DFT results

Within vdW-DF2, a neutral Ni-on-Ti antisite defect (Ni_Ti) in monoclinic TiNi3Si4 (Pm) (32-atom cell) is found to have a density of states within about 0.4 eV of the Fermi level of 0.511 states/eV per atom. Neutral interstitial Li (Li_i) in trigonal Ba3ZrCr2O9 (P-3m1) (30-atom cell) was studied in r2SCAN+rVV10, where its density of states within about 0.4 eV of the Fermi level equals 0.306 states/eV per atom, its spin polarisation near the Fermi level equals 100 %, its net spin moment of the cell equals 9 μB and its largest spin moment on one atom equals 2.105 μB. Within HSE06, Ta substituting for Hf in HfPd6Al (P4/mmm) (1 in 4) is found to have a density of states within about 0.4 eV of the Fermi level of 0.188 states/eV per atom. Within mTASK, monoclinic MnPd4Pt (C2/m) (+3% biaxial strain in the (001) plane, other dimensions held) is found to have a density of states within about 0.4 eV of the Fermi level of 0.945 states/eV per atom and a largest spin moment on one atom of 4.428 μB.